First-principles data

When FePtNi2 [R-3m, rhombohedral] is calculated with GGA-PBE, the unit cell volume (hexagonal axes, Z = 3) is 151.4 Å³.
When AgCuIn2Te4 [I-42m, tetragonal] is calculated with N12, the unit cell volume is 506.3 Å³ and the number of atoms in the cell is 16.
When TiWAl6 [P4/mmm, tetragonal] is calculated with r²SCAN, the cell volume V is 121.2 Å³, the number of formula units Z is 1 and the volume per atom is 15.15 Å³.
When PtAuSn2 [P-3m1, trigonal] is calculated with r²SCAN, the volume of the unit cell is 85.96 Å³, the number of atoms in the cell is 4 and the volume per atom is 21.49 Å³.
When Rh3Zn2Ga [P-3m1, trigonal] is calculated with r²SCAN, the unit-cell volume (Z = 2) is 160.0 Å³.
We ran r2SCAN+rVV10 on TlCu3Te3 [P63/m, hexagonal] and found that its volume of the unit cell (14 atoms) is 314.2 Å³ and its volume per atom is 22.44 Å³.
When MgLaAuZn [Imm2] is calculated with PET-OMat-S (machine-learned potential), the volume of the unit cell is 182.0 Å³ and the number of formula units Z is 2.
When MgO2 [Cmcm, orthorhombic] is calculated with DFT-LDA, the cell volume is 117.0 Å³ and the number of atoms in the cell is 12.
We ran r2SCAN+rVV10 on La2MgPdO6 [P21/c, monoclinic] and found that its unit cell volume (20 atoms) is 244.2 Å³ and its volume per atom is 12.21 Å³.
We ran HSE on scheelite-type YVO4 [I41/a] and found that its cell volume V is 282.1 Å³ and its number of atoms in the cell is 24.
We ran r2SCAN+D3(BJ) on ScTaB2 [Amm2] and found that its conventional cell volume is 95.40 Å³ and its number of atoms in the cell is 8.
We ran rVV10 on NiPS3 [C2/m] and found that its unit-cell volume (20 atoms) is 377.0 Å³.
When TiCoNiAl [P4mm, tetragonal] is calculated with MACE-MPA-0 (machine-learned potential), the conventional cell volume is 50.60 Å³ and the number of formula units Z is 1.
We ran GGA-PBEsol on YZn3Ni2 [Cmmm, orthorhombic] and found that its unit-cell volume (12 atoms) is 177.7 Å³ and its volume per atom is 14.81 Å³.
When YPd2Ge2 [I4/mmm] is calculated with r²SCAN, the unit cell volume (Z = 2) is 181.9 Å³ and the volume per atom is 18.19 Å³.
When Ta4NbC5 [C2/m, monoclinic] is calculated with GGA-PBE, the unit cell volume is 224.5 Å³ and the number of formula units Z is 2.
When ordered CdSn0.5Ge0.5P0.5Sb1.5 [P1, triclinic] is calculated with GGA-PBEsol, the unit-cell volume is 241.0 Å³, the number of atoms in the cell is 8 and the volume per atom is 30.13 Å³.
When La4Ag2MgGa [R-3m, rhombohedral] is calculated with PET-OMat-S (machine-learned potential), the conventional cell volume (hexagonal axes) is 687.7 Å³ and the number of atoms in the cell is 24.
We ran HSE on K2TiWO6 [P4mm] and found that its conventional cell volume is 146.0 Å³ and its number of atoms in the cell is 10.
When HfZrS4 [P-4m2] is calculated with GGA-PBE, the volume of the conventional unit cell (6 atoms) is 123.8 Å³.
We ran GGA-PBEsol on Ti2NbSi [P42/n, tetragonal] and found that its volume of the unit cell (32 atoms) is 514.6 Å³.
When VO2(B) is calculated with GGA-PBEsol, the unit cell volume (24 atoms) is 265.9 Å³ and the volume per atom is 11.08 Å³.
When GaAlSb2 [R3m, rhombohedral] is calculated with PET-MAD-S 1.6 (machine-learned potential), the unit cell volume (hexagonal axes) is 350.9 Å³, the number of formula units Z is 3 and the volume per atom is 29.24 Å³.
We ran r²SCAN on NiPt5Cu4 [P4/mmm, tetragonal] and found that its volume of the unit cell (Z = 1) is 134.1 Å³.